{"formula": "silver (111) in contact with barium oxide (001) (rock salt structure)", "xc": "r2SCAN+rVV10", "spacing [Å]": 2.99}